Simulation summary

Compound & Symmetry & Method & Remark & B/G ratio & v$_{l}$ [km/s] & Shear wave velocity [km/s] & Debye velocity [km/s] & θ$_{D}$ [K] & Theoretical minimum κ$_{L}$ [W m-1 K-1] \\
\hline
GeSi$_{2}$As$_{3}$ & No. 12 & r2SCAN+rVV10 & - & 1.41 & 3.89 & 2.35 & 2.60 & 271 & 0.59 \\
intermetallic HfNb$_{4}$In & No. 65 & r2SCAN & metallic, and in good metals electrons carry most of the heat & 2.44 & 4.74 & 2.44 & 2.73 & 302 & 0.74 \\
LaMgCu & C2/m & r2SCAN & metallic, and in good metals electrons carry most of the heat & 2.31 & 3.76 & 1.97 & 2.21 & 226 & 0.51 \\
tantalum vanadium germanide Ta$_{4}$VGe$_{3}$ & No. 140 & r2SCAN & metallic, and in good metals electrons carry most of the heat & 1.83 & 5.19 & 2.92 & 3.25 & 385 & 0.97 \\
Sc2Pd3In & P-3m1 & r2SCAN & metallic, and in good metals electrons carry most of the heat & 3.20 & 4.68 & 2.20 & 2.47 & 283 & 0.75 \\
intermetallic MgAgAu$_{6}$ & No. 187 & r2SCAN & metallic, and in good metals electrons carry most of the heat & 5.31 & 3.25 & 1.26 & 1.43 & 164 & 0.48 \\
C$_{10}$H$_{16}$O$_{10}$Zn & No. 2 & r2SCAN+rVV10 & - & 2.29 & 4.48 & 2.35 & 2.63 & 385 & 1.2 \\
intermetallic La$_{8}$Ir$_{5}$Cu & No. 82 & r2SCAN & metallic, and in good metals electrons carry most of the heat & 3.88 & 3.02 & 1.32 & 1.49 & 149 & 0.36 \\
NaFe(SeO$_{4}$)$_{2}$ & No. 12 & r2SCAN+U & - & 1.37 & 4.57 & 2.78 & 3.07 & 385 & 1.0 \\
MnNiIrAl & F-43m & r2SCAN & metallic, and in good metals electrons carry most of the heat & 2.16 & 5.53 & 2.96 & 3.30 & 417 & 1.1 \\
scandium zirconium nitride Sc$_{3}$Zr$_{2}$N$_{4}$ & No. 166 & r2SCAN & metallic, and in good metals electrons carry most of the heat & 1.87 & 7.47 & 4.18 & 4.65 & 586 & 1.6 \\
Tb3Rh3Ga8 & Immm & r2SCAN & metallic, and in good metals electrons carry most of the heat & 1.89 & 4.49 & 2.50 & 2.78 & 317 & 0.77 \\
Ca3ZrZn4 & P4/mmm & r2SCAN & metallic, and in good metals electrons carry most of the heat & 1.56 & 4.57 & 2.69 & 2.98 & 314 & 0.70 \\
V2CoGa & Immm & r2SCAN & metallic, and in good metals electrons carry most of the heat & 2.27 & 6.07 & 3.20 & 3.57 & 455 & 1.3 \\
calcium rhodium indium phosphide Ca$_{2}$Rh$_{5}$InP$_{2}$ & No. 127 & r2SCAN & metallic, and in good metals electrons carry most of the heat & 2.20 & 5.30 & 2.82 & 3.15 & 369 & 0.94 \\
manganese indium tin selenide MnInSn$_{2}$Se$_{5}$ & No. 36 & r2SCAN+rVV10 & metallic, and in good metals electrons carry most of the heat & 1.90 & 2.69 & 1.50 & 1.67 & 167 & 0.36 \\